crystal	symmetry	functional	result
SrMgGaGe<sub>2</sub>	I-4m2	DFT (PBEsol)	unit cell volume (Z = 2) 219.6 Å³
MgZnTe<sub>2</sub>	Pmn2<sub>1</sub>	PET-OMAD-S+D3(BJ) (machine-learned potential)	unit cell volume 235.3 Å³; number of formula units Z 2
Ti<sub>2</sub>PdAl<sub>3</sub>	R-3m	DFT (PBEsol)	unit cell volume (hexagonal axes, 18 atoms) 278.7 Å³
Hf<sub>3</sub>SnSe<sub>7</sub>Te	P3m1	r2SCAN+rVV10	unit cell volume 315.7 Å³; number of formula units Z 1
cubic perovskite CaSnO<sub>3</sub>	Pm-3m	r2SCAN meta-GGA	unit cell volume 64.79 Å³; number of formula units Z 1
K<sub>3</sub>Au<sub>3</sub>As<sub>2</sub>	R-3m	r2SCAN meta-GGA	unit cell volume (hexagonal axes) 664.3 Å³; number of atoms in the cell 24
Ba<sub>2</sub>TaN<sub>3</sub>	C2/c	r2SCAN meta-GGA	unit cell volume (48 atoms) 973.4 Å³
YAlSi	P4/nmm	PET-OMat-S (machine-learned potential)	unit cell volume (Z = 2) 117.7 Å³
Pd3Ga4Sn3	Im-3m	r2SCAN+rVV10	unit cell volume 758.0 Å³; number of formula units Z 4
ScTaN<sub>2</sub>O	Fmmm	DFT (PBEsol)	unit cell volume (Z = 8) 462.0 Å³; volume per atom 11.55 Å³
TaMo<sub>2</sub>WAs<sub>6</sub>	Cm	DFT (PBEsol)	unit cell volume (Z = 2) 345.3 Å³
CdTa2O6	C2/m	r2SCAN meta-GGA	unit cell volume 240.1 Å³; number of atoms in the cell 18; volume per atom 13.34 Å³
AlLaSn	P4/nmm	DFT (PBEsol)	unit cell volume 155.6 Å³; number of formula units Z 2; volume per atom 25.94 Å³
TaRuRhTi	P4mm	DFT (PBEsol)	unit cell volume 59.44 Å³; number of formula units Z 1; volume per atom 14.86 Å³
NiAl	P2<sub>1</sub>3	DFT-LDA	unit cell volume (8 atoms) 93.37 Å³; volume per atom 11.67 Å³
BeZrN<sub>2</sub>	P3m1	r2SCAN meta-GGA	unit cell volume (Z = 1) 42.56 Å³
NaZr<sub>2</sub>AsTe<sub>2</sub>	R-3m	DFT-LDA	unit cell volume (hexagonal axes) 430.1 Å³; number of atoms in the cell 18
W<sub>2</sub>AlN	P6<sub>3</sub>/mmc	DFT (PBE)	unit cell volume 103.7 Å³; number of atoms in the cell 8
Au<sub>2</sub>Cl<sub>13</sub>	P-1	r2SCAN+rVV10	unit cell volume 385.7 Å³; number of atoms in the cell 15
K<sub>4</sub>HoAc<sub>3</sub>S<sub>8</sub>	R-3m	r2SCAN+rVV10	unit cell volume (hexagonal axes, Z = 3) 1407 Å³
NaLiSb2O4	P-1	r2SCAN meta-GGA	unit cell volume 265.4 Å³; number of formula units Z 2; volume per atom 16.59 Å³
RbBiTe2	P63/mmc	DFT (PBEsol)	unit cell volume 301.8 Å³; number of atoms in the cell 8; volume per atom 37.73 Å³
In<sub>5</sub>Al<sub>3</sub>Te<sub>8</sub>	C2	r2SCAN meta-GGA	unit cell volume 1026 Å³; number of formula units Z 2
InGa3PSb3	Amm2	HSE06 hybrid DFT	unit cell volume 448.2 Å³; number of formula units Z 2